Calculated properties

[r2SCAN] PdF2 (space group Pbcn): net magnetic moment per f.u. = 0.00 μ_B
[r2SCAN+rVV10] cubic AcRhBi (space group F4̄3m, cubic): total magnetic moment = 0.8 μB per formula unit
[r2SCAN] tetragonal Nb₂CoB₂ (space group P4/mbm, tetragonal): total magnetic moment = 2.0 μB per formula unit
[r2SCAN+rVV10] monoclinic KLuCl₄ (space group P2/c, monoclinic): total spin moment = 0.00 μB/formula unit
[LDA] orthorhombic Co₂Te (space group Cmcm, orthorhombic): net moment = 2.14 μB/formula unit
[r2SCAN] trigonal Y₂Pd₁₂Ge₇ (space group P3̄, trigonal): magnetic moment = 0.00 μB/formula unit
[r2SCAN] Nb10C7 (space group C2/m): total spin moment per formula unit = 0.00 μB
[r2SCAN] orthorhombic Sr₄VCr₆O₁₆ (space group Imm2, orthorhombic) (remark: another spin order may be lower): total spin moment per formula unit = 1.00 μB
[r2SCAN+rVV10] NiPd3Cu3H3 (space group I4mm): net magnetic moment = 0.00 μB per formula unit
[GAM] tetragonal MnIr₄CuAl₂ (space group P4/mmm, tetragonal) (remark: doubtful): total magnetic moment = 0.00 μB per formula unit
[r2SCAN+rVV10] triclinic SiAs₂S₅ (space group P1̄, triclinic): total spin moment = 0.00 μB/formula unit
[r2SCAN] tetragonal Y₂ScAgC (space group P4/mmm, tetragonal): total magnetic moment per formula unit = 0.72 μB
[LDA] rhombohedral Sr₃Cr₂O₈ (space group R3̄m, rhombohedral): magnetic moment = 1.99 μB per formula unit
[PBEsol] tetragonal UCoAs₂ (space group P4/nmm, tetragonal): total magnetic moment = 1.92 μB per formula unit
[PBEsol] tetragonal NaBa₄Be₂Zr₂B₆O₁₈ICl₂ (space group P4₂nm, tetragonal): net moment = 0.00 μB/formula unit
[r2SCAN+rVV10] orthorhombic Ru₂InSb₅ (space group Pmn2₁, orthorhombic) (remark: the magnetic order is undecided): total spin moment = 0.71 μB per formula unit
[r2SCAN] Li3Mg2Ti2B2 (space group P-6m2): total magnetic moment = 0.00 μB per formula unit
[r2SCAN] tetragonal MgMnCu₄Al₂ (space group P4/mmm, tetragonal) (remark: not the ground state): total magnetic moment = 0.00 μB per formula unit
[r2SCAN] Li8Cd4Sn4S15 (space group Pm): magnetic moment per formula unit = 0.00 μB
[r2SCAN+rVV10] trigonal TeO₃ (tellurium trioxide) (space group P3̄1c, trigonal): net magnetic moment = 0.00 μB per formula unit
[r2SCAN] monoclinic CsCo₂VS₆ (space group Cm, monoclinic): total magnetic moment per formula unit = 0.00 μB
[vdW-DF-cx] A15 Cr₃Ga (space group Pm3̄n, cubic): magnetic moment per formula unit = 0.00 μB
[r2SCAN] cubic LuMgPd₂ (space group Fm3̄m, cubic): net magnetic moment = 0.00 μB/formula unit
[r2SCAN] orthorhombic YMnGa (space group Imma, orthorhombic): net moment = 0.00 μB/formula unit